{"formula": "sarcopside-type nickel phosphate", "case": "T = 300 K", "xc": "r2SCAN+U", "phonon thermal conductivity along the a axis [W/(m K)]": 7.3, "b-axis lattice thermal conductivity [W/(m K)]": 10, "c-axis lattice thermal conductivity [W/(m K)]": 7.9}